DFT results

hexagonal niobium diboride, (10-11) facet by RPBE → adsorption energy of whole H2 in RPBE -0.14 eV